DFT results

Y4GeSb2Te [P2/m] | r²SCAN+rVV10 | small-sphere absorption in water over the 400–700 nm range 14 μm²/μm³ | small-sphere absorption in water over the 700–1350 nm range 5.9 μm²/μm³
NiCu6Zn12 [R-3] | r2SCAN | small-sphere absorption in water over the 400–700 nm range 12 μm²/μm³ | small-sphere absorption in water over the 700–1350 nm range 3.9 μm²/μm³
La2Rh4P3 [I-4m2] | r2SCAN | small-sphere absorption in water over the 400–700 nm range 15 μm²/μm³ | small-sphere absorption in water over the 700–1350 nm range 5.6 μm²/μm³
La2Ni2Pd [P4/mbm] | r2SCAN | small-sphere absorption in water over the 400–700 nm range 16 μm²/μm³ | small-sphere absorption in water over the 700–1350 nm range 5.2 μm²/μm³
Sr4CaSi3 [I4/mcm] | r2SCAN | small-sphere absorption in water over the 400–700 nm range 14 μm²/μm³ | small-sphere absorption in water over the 700–1350 nm range 3.7 μm²/μm³
Ag2Zn3Al2 [C2/m] | r2SCAN | small-sphere absorption in water over the 400–700 nm range 9.6 μm²/μm³ | small-sphere absorption in water over the 700–1350 nm range 1.8 μm²/μm³
Y2Ni4ZnGe3 [P-4m2] | r2SCAN | small-sphere absorption in water over the 400–700 nm range 23 μm²/μm³ | small-sphere absorption in water over the 700–1350 nm range 7.1 μm²/μm³
CaZn2Ga6 [P4/mmm] | r2SCAN | small-sphere absorption in water over the 400–700 nm range 5.6 μm²/μm³ | small-sphere absorption in water over the 700–1350 nm range 1.8 μm²/μm³
MoRhPd [I4mm] | r2SCAN | small-sphere absorption in water over the 400–700 nm range 9.0 μm²/μm³ | small-sphere absorption in water over the 700–1350 nm range 2.4 μm²/μm³
HfRh2Pt [P4/mmm] | r2SCAN | small-sphere absorption in water over the 400–700 nm range 9.0 μm²/μm³ | small-sphere absorption in water over the 700–1350 nm range 4.9 μm²/μm³
CeNi2P2 [I4/mmm] | r2SCAN | small-sphere absorption in water over the 400–700 nm range 18 μm²/μm³ | small-sphere absorption in water over the 700–1350 nm range 5.1 μm²/μm³
Ti6NbMn2 [C2/m] | r2SCAN | small-sphere absorption in water over the 400–700 nm range 10 μm²/μm³ | small-sphere absorption in water over the 700–1350 nm range 4.1 μm²/μm³